First-principles data

Crystal, Symmetry, Case, Functional, Result
Sr2MnSi2O7, P-421m, at 300 K, r2SCAN+U, lattice thermal conductivity (a) 1.6 W/(m K); lattice thermal conductivity (b) 1.6 W/(m K); lattice thermal conductivity (c) 1.4 W/(m K)
MgGeN2, No. 122, 600 K, r2SCAN, lattice thermal conductivity 30 W/(m K); isotopically pure lattice thermal conductivity 31 W/(m K); lattice thermal conductivity in 100 nm grains 16 W/(m K); lattice thermal diffusivity 9.4 mm²/s; isochoric heat capacity 3.17 MJ/(m³ K); heat capacity weighted anharmonic linewidth percent of frequency 0.90
Sr2Re6S11, R-3c, at 600 K, r2SCAN, lattice thermal conductivity (a) 0.79 W/(m K); lattice thermal conductivity (b) 0.79 W/(m K); lattice thermal conductivity (c) 1.3 W/(m K)
AlVO4, No. 12, 300 K, r2SCAN, lattice thermal conductivity 15 W/(m K); isotopically pure lattice thermal conductivity 15 W/(m K); lattice thermal conductivity in 100 nm grains 8.7 W/(m K); lattice thermal diffusivity 5.6 mm²/s; isochoric heat capacity 2.66 MJ/(m³ K); heat capacity weighted anharmonic linewidth percent of frequency 1.5
La2Mn2O3Se2, No. 139, 300 K, r2SCAN, lattice thermal conductivity (a) 3.4 W/(m K); lattice thermal conductivity (b) 3.4 W/(m K); lattice thermal conductivity (c) 0.81 W/(m K)
AgInSnS4, No. 74, 300 K, r2SCAN, lattice thermal conductivity (a) 2.3 W/(m K); lattice thermal conductivity (b) 1.9 W/(m K); lattice thermal conductivity (c) 2.5 W/(m K)
Mn4Nb2O9, No. 165, 300 K, r2SCAN+U, lattice thermal conductivity 4.1 W/(m K); isotopically pure lattice thermal conductivity 4.1 W/(m K); lattice thermal conductivity in 100 nm grains 3.1 W/(m K); lattice thermal diffusivity 1.5 mm²/s; isochoric heat capacity 2.81 MJ/(m³ K); heat capacity weighted anharmonic linewidth percent of frequency 3.4
RuTeSe, P213, at 300 K, r2SCAN, lattice thermal conductivity 15 W/(m K); isotopically pure lattice thermal conductivity 17 W/(m K); lattice thermal conductivity in 100 nm grains 8.6 W/(m K); lattice thermal diffusivity 7.7 mm²/s; isochoric heat capacity 1.94 MJ/(m³ K); heat capacity weighted anharmonic linewidth percent of frequency 0.21